DFT results

| formula | space group | theory | result |
|---|---|---|---|
| tetragonal Li2UF8 | I4/mmm | LDA+U+SOC | volume of the unit cell 252.4 Å³; number of formula units Z 2 |
| orthorhombic Mo2ReB3 | Cmcm | DFT-PBE | volume of the conventional unit cell 247.0 Å³; number of atoms in the cell 24; volume per atom 10.29 Å³ |
| hexagonal LiMnAs | P-62m | DFT-r2SCAN | unit cell volume 152.1 Å³; number of formula units Z 3; volume per atom 16.90 Å³ |
| hexagonal Zr2NiSbP | P63/mmc | DFT-PBEsol | cell volume 179.9 Å³; number of atoms in the cell 10 |